- Mg2IrTcO6 in Pc, monoclinic, double counting: following, bands: r2scan, kelvin: 600: r2SCAN+DMFT at 600 K resistivity change with the assumed scattering rate scaled by 0.1 59 %